{"formula": "Sr2Ir3PtAs4", "sg": "#115", "xc": "r2SCAN", "unscreened plasma frequency [eV]": 3.24, "rms electron group velocity at EF [×10⁵ m/s]": 4.14, "interconnect figure of merit ρλ [×10⁻¹⁶ Ω m²]": 20.9, "plasma frequency along the direction where it is lowest [eV]": 1.80, "max. plasma freq. [eV]": 3.76, "resistivity–mean free path product along the best axis [×10⁻¹⁶ Ω m²]": 15.7}
{"formula": "BiCr2WO8", "sg": "Cmmm", "xc": "r²SCAN+U", "unscreened plasma frequency [eV]": 1.94, "rms electron group velocity at EF [×10⁵ m/s]": 4.29, "interconnect figure of merit ρλ [×10⁻¹⁶ Ω m²]": 60.7, "plasma frequency along the direction where it is lowest [eV]": 0.40, "max. plasma freq. [eV]": 2.37, "resistivity–mean free path product along the best axis [×10⁻¹⁶ Ω m²]": 40.0}
{"formula": "VMo3P2", "sg": "#71", "xc": "r2SCAN", "unscreened plasma frequency [eV]": 4.24, "rms electron group velocity at EF [×10⁵ m/s]": 4.39, "interconnect figure of merit ρλ [×10⁻¹⁶ Ω m²]": 12.6, "plasma frequency along the direction where it is lowest [eV]": 4.03, "max. plasma freq. [eV]": 4.55, "resistivity–mean free path product along the best axis [×10⁻¹⁶ Ω m²]": 11.1}
{"formula": "Ba2Pt4Zn3Ga", "sg": "#115", "xc": "r2SCAN", "unscreened plasma frequency [eV]": 4.02, "rms electron group velocity at EF [×10⁵ m/s]": 5.46, "interconnect figure of merit ρλ [×10⁻¹⁶ Ω m²]": 18.0, "plasma frequency along the direction where it is lowest [eV]": 2.66, "max. plasma freq. [eV]": 4.55, "resistivity–mean free path product along the best axis [×10⁻¹⁶ Ω m²]": 14.1}
{"formula": "SrLaAu2", "sg": "#38", "xc": "r2SCAN", "unscreened plasma frequency [eV]": 3.99, "rms electron group velocity at EF [×10⁵ m/s]": 5.15, "interconnect figure of merit ρλ [×10⁻¹⁶ Ω m²]": 16.7, "plasma frequency along the direction where it is lowest [eV]": 2.86, "max. plasma freq. [eV]": 4.85, "resistivity–mean free path product along the best axis [×10⁻¹⁶ Ω m²]": 11.5}
{"formula": "ZrTeSe", "sg": "#156", "xc": "r²SCAN+rVV10", "unscreened plasma frequency [eV]": 0.59, "rms electron group velocity at EF [×10⁵ m/s]": 2.61, "interconnect figure of merit ρλ [×10⁻¹⁶ Ω m²]": 424, "plasma frequency along the direction where it is lowest [eV]": 0.25, "max. plasma freq. [eV]": 0.70, "resistivity–mean free path product along the best axis [×10⁻¹⁶ Ω m²]": 315}
{"formula": "RuZn7", "sg": "#225", "xc": "r2SCAN", "unscreened plasma frequency [eV]": 5.04, "rms electron group velocity at EF [×10⁵ m/s]": 5.42, "interconnect figure of merit ρλ [×10⁻¹⁶ Ω m²]": 11.8, "spin polarization of the current [%]": 12}
{"formula": "Ca3InN", "sg": "#221", "xc": "r2SCAN", "unscreened plasma frequency [eV]": 3.86, "rms electron group velocity at EF [×10⁵ m/s]": 4.89, "interconnect figure of merit ρλ [×10⁻¹⁶ Ω m²]": 16.7}
{"formula": "SmNiSi2", "sg": "Cmcm", "xc": "r2SCAN", "unscreened plasma frequency [eV]": 4.67, "rms electron group velocity at EF [×10⁵ m/s]": 6.03, "interconnect figure of merit ρλ [×10⁻¹⁶ Ω m²]": 14.6, "plasma frequency along the direction where it is lowest [eV]": 3.71, "max. plasma freq. [eV]": 5.19, "resistivity–mean free path product along the best axis [×10⁻¹⁶ Ω m²]": 12.3}
{"formula": "ScPtGaGe", "sg": "#38", "xc": "r2SCAN", "unscreened plasma frequency [eV]": 3.72, "rms electron group velocity at EF [×10⁵ m/s]": 4.75, "interconnect figure of merit ρλ [×10⁻¹⁶ Ω m²]": 20.6, "plasma frequency along the direction where it is lowest [eV]": 3.20, "max. plasma freq. [eV]": 4.16, "resistivity–mean free path product along the best axis [×10⁻¹⁶ Ω m²]": 16.2}
{"formula": "Na2TiV2S6", "sg": "C2/m", "xc": "r2SCAN", "unscreened plasma frequency [eV]": 0.57, "rms electron group velocity at EF [×10⁵ m/s]": 1.29, "interconnect figure of merit ρλ [×10⁻¹⁶ Ω m²]": 244, "plasma frequency along the direction where it is lowest [eV]": 0.18, "max. plasma freq. [eV]": 0.88, "resistivity–mean free path product along the best axis [×10⁻¹⁶ Ω m²]": 113}
{"formula": "HfTa5Mn4", "sg": "P4/mmm", "xc": "r2SCAN", "unscreened plasma frequency [eV]": 3.79, "rms electron group velocity at EF [×10⁵ m/s]": 4.05, "interconnect figure of merit ρλ [×10⁻¹⁶ Ω m²]": 15.1, "plasma frequency along the direction where it is lowest [eV]": 3.05, "max. plasma freq. [eV]": 4.11, "resistivity–mean free path product along the best axis [×10⁻¹⁶ Ω m²]": 12.6}
{"formula": "CrCoRu2", "sg": "#123", "xc": "r2SCAN", "unscreened plasma frequency [eV]": 6.11, "rms electron group velocity at EF [×10⁵ m/s]": 4.53, "interconnect figure of merit ρλ [×10⁻¹⁶ Ω m²]": 6.51, "plasma frequency along the direction where it is lowest [eV]": 5.43, "max. plasma freq. [eV]": 6.43, "resistivity–mean free path product along the best axis [×10⁻¹⁶ Ω m²]": 5.96}
{"formula": "Y5InGa2", "sg": "#140", "xc": "r2SCAN", "unscreened plasma frequency [eV]": 1.75, "rms electron group velocity at EF [×10⁵ m/s]": 2.31, "interconnect figure of merit ρλ [×10⁻¹⁶ Ω m²]": 40.3, "plasma frequency along the direction where it is lowest [eV]": 1.25, "max. plasma freq. [eV]": 1.96, "resistivity–mean free path product along the best axis [×10⁻¹⁶ Ω m²]": 32.4}
{"formula": "La2Pd3Zn4In", "sg": "#115", "xc": "r2SCAN", "unscreened plasma frequency [eV]": 4.40, "rms electron group velocity at EF [×10⁵ m/s]": 5.01, "interconnect figure of merit ρλ [×10⁻¹⁶ Ω m²]": 14.0, "plasma frequency along the direction where it is lowest [eV]": 3.09, "max. plasma freq. [eV]": 4.92, "resistivity–mean free path product along the best axis [×10⁻¹⁶ Ω m²]": 11.3}
{"formula": "La6CoSn2", "sg": "#225", "xc": "r2SCAN", "unscreened plasma frequency [eV]": 2.56, "rms electron group velocity at EF [×10⁵ m/s]": 3.75, "interconnect figure of merit ρλ [×10⁻¹⁶ Ω m²]": 30.2}
{"formula": "Ba3Zn11", "sg": "Immm", "xc": "r2SCAN", "unscreened plasma frequency [eV]": 3.47, "rms electron group velocity at EF [×10⁵ m/s]": 4.54, "interconnect figure of merit ρλ [×10⁻¹⁶ Ω m²]": 20.3, "plasma frequency along the direction where it is lowest [eV]": 2.51, "max. plasma freq. [eV]": 4.39, "resistivity–mean free path product along the best axis [×10⁻¹⁶ Ω m²]": 13.5}
{"formula": "La2Co4GaAl", "sg": "#164", "xc": "r2SCAN", "unscreened plasma frequency [eV]": 3.81, "rms electron group velocity at EF [×10⁵ m/s]": 4.40, "interconnect figure of merit ρλ [×10⁻¹⁶ Ω m²]": 16.8, "plasma frequency along the direction where it is lowest [eV]": 3.26, "max. plasma freq. [eV]": 4.06, "resistivity–mean free path product along the best axis [×10⁻¹⁶ Ω m²]": 15.6}
{"formula": "Cu18Ga", "sg": "#148", "xc": "r2SCAN", "unscreened plasma frequency [eV]": 7.39, "rms electron group velocity at EF [×10⁵ m/s]": 9.24, "interconnect figure of merit ρλ [×10⁻¹⁶ Ω m²]": 8.67, "plasma frequency along the direction where it is lowest [eV]": 7.03, "max. plasma freq. [eV]": 7.57, "resistivity–mean free path product along the best axis [×10⁻¹⁶ Ω m²]": 8.36}
{"formula": "Sr6InAl2", "sg": "Immm", "xc": "r2SCAN", "unscreened plasma frequency [eV]": 1.56, "rms electron group velocity at EF [×10⁵ m/s]": 2.42, "interconnect figure of merit ρλ [×10⁻¹⁶ Ω m²]": 54.8, "plasma frequency along the direction where it is lowest [eV]": 1.19, "max. plasma freq. [eV]": 1.84, "resistivity–mean free path product along the best axis [×10⁻¹⁶ Ω m²]": 45.8}
{"formula": "Zr3Te", "sg": "#82", "xc": "r2SCAN", "unscreened plasma frequency [eV]": 1.36, "rms electron group velocity at EF [×10⁵ m/s]": 1.55, "interconnect figure of merit ρλ [×10⁻¹⁶ Ω m²]": 44.4, "plasma frequency along the direction where it is lowest [eV]": 1.20, "max. plasma freq. [eV]": 1.44, "resistivity–mean free path product along the best axis [×10⁻¹⁶ Ω m²]": 40.8}
{"formula": "Zn3Ga7", "sg": "#12", "xc": "r2SCAN", "unscreened plasma frequency [eV]": 10.39, "rms electron group velocity at EF [×10⁵ m/s]": 14.7, "interconnect figure of merit ρλ [×10⁻¹⁶ Ω m²]": 7.01, "plasma frequency along the direction where it is lowest [eV]": 10.06, "max. plasma freq. [eV]": 10.64, "resistivity–mean free path product along the best axis [×10⁻¹⁶ Ω m²]": 6.75}
{"formula": "Ag14InGa", "sg": "#38", "xc": "r2SCAN", "unscreened plasma frequency [eV]": 7.18, "rms electron group velocity at EF [×10⁵ m/s]": 11.1, "interconnect figure of merit ρλ [×10⁻¹⁶ Ω m²]": 11.4, "plasma frequency along the direction where it is lowest [eV]": 6.63, "max. plasma freq. [eV]": 7.65, "resistivity–mean free path product along the best axis [×10⁻¹⁶ Ω m²]": 9.73}
{"formula": "Ni7Rh2Cu", "sg": "#2", "xc": "r2SCAN", "unscreened plasma frequency [eV]": 4.48, "rms electron group velocity at EF [×10⁵ m/s]": 3.18, "interconnect figure of merit ρλ [×10⁻¹⁶ Ω m²]": 10.5, "plasma frequency along the direction where it is lowest [eV]": 3.85, "max. plasma freq. [eV]": 5.18, "resistivity–mean free path product along the best axis [×10⁻¹⁶ Ω m²]": 8.60}